First-principles data

When Mg replacing Cu next to Zn replacing Cu (Mg_Cu–Zn_Cu) in cuprite Cu2O is calculated with DFT-HSE06 (remark: the host may rearrange around Mg_Cu–Zn_Cu(+1)), the Eb (Mg_Cu• + Zn_Cu× → (Mg_Cu-Zn_Cu)•, positive = bound) is 0.58 eV.